Calculated properties

trigonal LiInMo₃O₈ [P3m1, #156], at 300 K
functional: r²SCAN+U
frequency below which heat is carried in 100 nm grains (50%): 104 cm-1
frequency below which heat is carried in 100 nm grains (90%): 212 cm-1

Ba2CoWO6 [Fm-3m], at 300 K
functional: r²SCAN+U
frequency below which heat is carried in 100 nm grains (50%): 86 cm-1
frequency below which heat is carried in 100 nm grains (90%): 369 cm-1

triclinic PtSi₃P₂ [P1, #1], at 600 K
functional: r2SCAN meta-GGA
frequency below which heat is carried in 100 nm grains (50%): 79 cm-1
frequency below which heat is carried in 100 nm grains (90%): 169 cm-1

InRh5S8 [F-43m], at 600 K
functional: r2SCAN meta-GGA
frequency below which heat is carried in 100 nm grains (50%): 64 cm-1
frequency below which heat is carried in 100 nm grains (90%): 170 cm-1

YGe2 [Cmmm], at 300 K
functional: r2SCAN meta-GGA
frequency below which heat is carried in 100 nm grains (50%): 69 cm-1
frequency below which heat is carried in 100 nm grains (90%): 147 cm-1

tetragonal CsMnF₄ [P4/n, #85], at 300 K
functional: r²SCAN+U
frequency below which heat is carried in 100 nm grains (50%): 109 cm-1
frequency below which heat is carried in 100 nm grains (90%): 563 cm-1

rhombohedral Na₂HfCl₆ [R3̄, #148], at 300 K
functional: r²SCAN+rVV10
frequency below which heat is carried in 100 nm grains (50%): 37 cm-1
frequency below which heat is carried in 100 nm grains (90%): 155 cm-1

trigonal Mg₂Ga₂S₅ [P3̄m1, #164], at 600 K
functional: r²SCAN+rVV10
frequency below which heat is carried in 100 nm grains (50%): 92 cm-1
frequency below which heat is carried in 100 nm grains (90%): 162 cm-1

PdF2-type CoF₂, at 600 K
functional: r²SCAN+U
frequency below which heat is carried in 100 nm grains (50%): 94 cm-1
frequency below which heat is carried in 100 nm grains (90%): 231 cm-1

monoclinic InAlTe₃ [Cc, #9], at 300 K
functional: r²SCAN+rVV10
frequency below which heat is carried in 100 nm grains (50%): 31 cm-1
frequency below which heat is carried in 100 nm grains (90%): 66 cm-1

cubic RbY₃F₁₀ [Fm3̄m, #225], at 600 K
functional: r2SCAN meta-GGA
frequency below which heat is carried in 100 nm grains (50%): 56 cm-1
frequency below which heat is carried in 100 nm grains (90%): 208 cm-1

hexagonal K₃ScSi₂O₇ [P6₃/mmc, #194], at 300 K
functional: r2SCAN meta-GGA
frequency below which heat is carried in 100 nm grains (90%): 369 cm-1